First-principles data

We ran DFT (r2SCAN) on cubic CoO in Fm-3m and found that its volume of the conventional unit cell is 75.68 Å³ and its number of atoms in the cell is 8.

When MgCoP2O7 in P-1 is calculated with r²SCAN+U, the unit cell volume (Z = 2) is 247.3 Å³.

We ran DFT (PBEsol) on rock-salt InN and found that its cell volume V (Z = 4) is 99.95 Å³.

When Ga4PN3 in P-43m is calculated with GFN1-xTB (tight binding), the volume of the unit cell (8 atoms) is 121.8 Å³.

We ran DFT (r2SCAN) on Mg3(BO3)2 in R-3c and found that its volume of the unit cell (hexagonal axes, Z = 6) is 608.5 Å³.

When LiRhBeGe in F-43m is calculated with DFT (r2SCAN), the cell volume V (16 atoms) is 192.3 Å³.

When Ti2VO4 in Fdd2 is calculated with r²SCANh, the cell volume V (56 atoms) is 582.4 Å³.

When AlN in R-3 is calculated with DFT (r2SCAN), the cell volume V (hexagonal axes) is 426.6 Å³ and the number of formula units Z is 18.